* Ni2TiSiO6 in P6322, no. 182: r²SCAN+U conventional cell volume (Z = 2) 197.2 Å³
* L11 NiCu in R-3m: LDA unit-cell volume (hexagonal axes) 62.52 Å³, number of formula units Z 3
* LiMnSe2 in P-6m2, no. 187: r2SCAN unit cell volume (Z = 1) 86.96 Å³
* BaSr2Zn in I4/mmm, no. 139: r2SCAN conventional cell volume 708.6 Å³, number of atoms in the cell 16, volume per atom 44.29 Å³
* BaSeAs2O8 in C2/m, no. 12: r2SCAN conventional cell volume 359.0 Å³, number of atoms in the cell 24
* indium(II) selenide (InSe) in R3m, no. 160: PET-OMAD-S+D3(BJ) (machine-learned potential) unit cell volume (hexagonal axes) 327.6 Å³, number of formula units Z 6, volume per atom 27.30 Å³
* Ra2PbF6 in Immm, no. 71: r2SCAN unit-cell volume (Z = 2) 363.1 Å³
* Ba2CaO3 in Immm, no. 71: MACE-MPA-0+D3(BJ) (machine-learned potential) unit-cell volume (12 atoms) 224.2 Å³
* Mo2S3Se in Pm, no. 6: vdW-DF2 conventional cell volume 125.1 Å³, number of formula units Z 1
* cubic perovskite potassium niobium oxide: HSEsol unit cell volume (5 atoms) 61.90 Å³
* ZnPtBi2O8 in P2/m: PET-OMat-S (machine-learned potential) unit-cell volume 155.4 Å³, number of atoms in the cell 12, volume per atom 12.95 Å³
* Sc5Ge3 in P63/mcm: r²SCANh conventional cell volume 320.8 Å³, number of formula units Z 2, volume per atom 20.05 Å³
* Pt2Ag in P-3m1: LDA volume of the conventional unit cell (Z = 1) 45.36 Å³, volume per atom 15.12 Å³
* Mo2ReS6 in Cm, no. 8: rev-vdW-DF2 cell volume 317.2 Å³, number of formula units Z 2
* Ta2V2CrRh in Pm: PBEsol cell volume (6 atoms) 86.05 Å³, volume per atom 14.34 Å³
* ZnGa2SiS6 in Pnc2, no. 30: r²SCAN+rVV10 volume of the conventional unit cell (40 atoms) 844.8 Å³
* scheelite-type CaZnF4: PET-MAD-S 1.6 (machine-learned potential) unit cell volume (24 atoms) 304.4 Å³, volume per atom 12.68 Å³
* DyGa in Cmcm: r2SCAN unit cell volume (Z = 4) 189.0 Å³
* Sr3Co2O6 in C2/c, no. 15: r²SCAN+U unit cell volume 556.2 Å³, number of atoms in the cell 44
* Ni8N in P42/mnm, no. 136: PBEsol unit cell volume (Z = 2) 180.7 Å³
* Ru6Al4SiGe in C2/m, no. 12: TPSS cell volume V 316.9 Å³, number of formula units Z 2
* Zn3SeTe2 in I-4m2, no. 119: PBEsol volume of the unit cell 312.5 Å³, number of formula units Z 2
* SiSn in P63/mmc, no. 194: PBEsol cell volume V 87.50 Å³, number of formula units Z 2, volume per atom 21.87 Å³
* Ca2Fe2TaN5 in C2/m, no. 12: r2SCAN cell volume V 240.0 Å³, number of atoms in the cell 20
* Y3PdZn in Fmmm, no. 69: r2SCAN volume of the unit cell 976.4 Å³, number of atoms in the cell 40
* CsYF3 in Pm-3m, no. 221: r2SCAN volume of the unit cell 98.05 Å³, number of formula units Z 1
* TiV2NbSe8 in Cmm2: PBEsol cell volume V (Z = 2) 507.6 Å³
* Y2InGaAl3N7 in Cm, no. 8: PET-OMat-S+D3(BJ) (machine-learned potential) unit cell volume 368.4 Å³, number of atoms in the cell 28
* LaLuSe3 in Pnma, no. 62: SG4 conventional cell volume 525.6 Å³, number of formula units Z 4
* HgAs2 in C2/m, no. 12: r²SCAN+rVV10 volume of the unit cell (6 atoms) 145.6 Å³
* bcc elemental rubidium: PBE unit-cell volume (2 atoms) 181.9 Å³
* MgCdZn2Sn2O8 in Pm, no. 6: PBE cell volume V 178.2 Å³, number of formula units Z 1, volume per atom 12.73 Å³